Computed values

Formula & Symmetry & Method & Result \\
\hline
PtPd$_{2}$Al & P4/mmm & rev-vdW-DF2 & unit cell volume (Z = 1) 59.07 Å³; volume per atom 14.77 Å³ \\
La$_{3}$SnO & Pm$\bar{3}$m & AM05 & unit cell volume (5 atoms) 124.4 Å³ \\
KTlAu2Te2 & P-3m1 & r²SCAN+SOC & unit cell volume 183.7 Å³; number of formula units Z 1 \\
antimony telluroiodide (SbTeI) & Pnma & HSE06+D3 & unit cell volume (Z = 4) 392.0 Å³; volume per atom 32.67 Å³ \\
VTaRh6 & P4/mmm & DFT (PBEsol) & unit cell volume 110.0 Å³; number of formula units Z 1; volume per atom 13.75 Å³ \\
ZrPtSi2 & Pmn21 & DFT (PBEsol) & unit cell volume 123.7 Å³; number of atoms in the cell 8; volume per atom 15.46 Å³ \\
Y$_{4}$InS$_{3}$ & I4/mmm & r²SCAN+D3(BJ) & unit cell volume (Z = 2) 369.8 Å³ \\
VMo$_{2}$O$_{6}$ & P4$_{2}$/mnm & r²SCAN+rVV10 & unit cell volume (18 atoms) 189.9 Å³ \\
Lu$_{3}$Se$_{2}$S & Immm & DFT (PBEsol) & unit cell volume 247.4 Å³; number of formula units Z 2; volume per atom 20.62 Å³ \\
Na$_{3}$Ba$_{3}$BiP$_{2}$ & P$\bar{6}$ & DFT (PBEsol) & unit cell volume (9 atoms) 272.5 Å³ \\
Pb4Ge3Sn & R3m & r2SCAN meta-GGA & unit cell volume (hexagonal axes) 803.2 Å³; number of formula units Z 3; volume per atom 33.47 Å³ \\
Y3Rh2PdIn3 & P-62m & PET-MAD-S 1.6 (machine-learned potential) & unit cell volume 190.8 Å³; number of formula units Z 1; volume per atom 21.20 Å³ \\